* bct In (110)/tetragonal ZnP$_{2}$ (001) interface: r2SCAN+rVV10 with HSE06 band edges (remark: this method failed a lab check: a barrier's change between two metals on one substrate) n-type Schottky barrier 0.847 eV, p-type Schottky barrier 1.28 eV
* interface between Pt and BP (001): r2SCAN with HSE06 band edges (remark: this method failed a lab check: a barrier's change between two contacts on one III–V crystal; this method failed a lab check: a barrier's change between two nitrides or other such compounds on Si or Ge) n-type Schottky barrier 1.37 eV, p-type Schottky barrier 0.579 eV
* interface between ZrW$_{2}$ and GaN (10$\bar{1}$0): r2SCAN with HSE06 band edges (remark: this method failed its lab check) n-type Schottky barrier 0.59 eV, p-type Schottky barrier 2.56 eV
* Zr_Ni at the A-type NiSi$_{2}$(111)/Si(111) interface, 1.95×10¹⁴ per cm²: r²SCAN (remark: another sort of site lies lower; an idealized interface; this method failed its lab check) Φ$_{Bn}$ 0.19 eV, barrier height for hole injection from the contact 0.59 eV
* cubic Ca (110)/α-Zn$_{2}$SiO$_{4}$ (11$\bar{2}$0) interface: r2SCAN+rVV10 with HSE06 band edges (remark: this method failed a lab check: a barrier's change between two metals on one substrate) n-type Schottky barrier 0.615 eV, p-type Schottky barrier 4.24 eV
* rhombohedral Bi (0001)/orthorhombic MoO$_{3}$ (100) interface: r2SCAN+rVV10 with HSE06 band edges (remark: this method failed a lab check: a barrier's change between two metals on one substrate) n-type Schottky barrier 0.29 eV, p-type Schottky barrier 2.91 eV
* interface between ScNi$_{2}$ and 6H-SiC (0001): r2SCAN with HSE06 band edges (remark: this method failed its lab check) n-type Schottky barrier 1.18 eV, p-type Schottky barrier 1.73 eV
* hexagonal Ru (10$\bar{1}$0)/trigonal BaZnO$_{2}$ (10$\bar{1}$0) interface: r2SCAN+rVV10 with HSE06 band edges (remark: this method failed a lab check: a barrier's change between two metals on one substrate) n-type Schottky barrier 1.53 eV, p-type Schottky barrier 2.45 eV